First-principles data

ZnAgPt$_{2}$ (space group R$\bar{3}$m) / r²SCAN / energy above the ground-state hull 57 meV atom⁻¹ / E$_{coh}$ 4.23 eV/atom / total DOS at the Fermi energy 0.43 per eV per atom / bare linear specific-heat coefficient γ$_{b}$ 4.04 mJ/(mol K²) / ρ$_{calc}$ 15.31 g/cm3 / formation energy with SOC -0.275 eV/atom
Co$_{2}$Ca$_{2}$GeN (space group Immm) / r²SCAN / energy above the ground-state hull 40 meV atom⁻¹ / E$_{coh}$ 4.28 eV/atom / total DOS at the Fermi energy 0.24 per eV per atom / bare linear specific-heat coefficient γ$_{b}$ 3.36 mJ/(mol K²) / ρ$_{calc}$ 4.57 g/cm3